With r2SCAN, we obtain for monoclinic Ag2Mg3Sc2 (space group C2/m) an unscreened intraband plasma energy of 4.33 eV, a minimum unscreened ħω_p over polarizations of 4.01 eV, an energy of the lowest plasmon mode of 10.90 eV, a plasmonic quality factor −ε_1/ε_2 at 633 nm of 0.54, a fraction of incident sunlight absorbed by an opaque specimen of 36 % and a VLT (10 nm film) of 36 %.
Calculations on rhombohedral CoMg15O16 (space group R-3m) with r²SCAN+U yield an α_V/3 (r2SCAN+U, full QHA, 300 K) of 11.4 ×10⁻⁶ K⁻¹ and a r²SCAN+U fraction of the positive part of CTE(300 K) compensated by modes with γ_i < 0 of 0.00 %.
With PBEsol, we obtain for tetragonal ZnNiRhTa (space group I-4m2) (remark: doubtful: the average over energy may be far from the value at the Fermi level itself, and can even change the other way) a N(E) within ~0.2 eV of E_F of 0.554 states/eV per atom and a Fermi velocity averaged over the Fermi surface of 1.705 10⁵ m/s.
Calculations on tetragonal SnBeCu2Te4 (space group I-4) with r²SCAN with spin–orbit coupling (remark: The undoped crystal's own electrons and holes change the coefficient by 10 μV/K or more up to 10¹⁸ per cm³ at 300 K, up to 10¹⁹ at 600 K and up to 10²⁰ at 900 K, and the second set's often at heavier doping and lower temperature too. Those values, of which some even have their sign reversed, hang on the gap, and on giving electrons and holes the same relaxation time. r2SCAN usually makes a gap too narrow. HSE06 gives these bands a gap of 0.57 eV) yield an intrinsic thermopower at 300 K with a scattering rate proportional to the density of states of -63 μV/K, an intrinsic thermopower at 600 K with a scattering rate proportional to the density of states of -59 μV/K and an intrinsic thermopower at 900 K with a scattering rate proportional to the density of states of -36 μV/K.
With r²SCAN+rVV10 and r²SCAN, we obtain for Sr3Mg2Cu2Sb4 (space group P-3m1) an electron Fröhlich parameter α_e of 0.597, a polaronic binding energy of a conduction electron of 13 meV, a polaron effective mass m*_p (electron) of 0.42 m₀, a hole Fröhlich coupling constant of 0.408, a binding energy E_pol of a hole polaron of 8.7 meV and a m* (hole polaron) of 0.24 m₀.
Calculations on orthorhombic Nb3CN2 (space group Immm) with r2SCAN yield a cell length a of 3.127 angstrom, a unit-cell parameter b of 4.409 angstrom and a unit-cell parameter c of 9.559 angstrom.
Calculations on Rh2AgB (space group R3m) with r2SCAN yield a hyperbolic spectral bandwidth Δ(ħω) of 0.00 eV and a mean imaginary dielectric constant ε₂ due to interband transitions at wavelengths of 800 to 2500 nm of 30.
With PBEsol, we obtain for trigonal WHf3Ti2C3 (space group P3m1) a N(E) within ~0.2 eV of E_F of 0.766 states/eV per atom, a G_Hill of 78.52 GPa, a VRH Young's modulus of 202.5 GPa, a second-order elastic constant C11 of 349.1 GPa, a second-order elastic constant C12 of 69.85 GPa and a second-order elastic constant C13 of 76.20 GPa.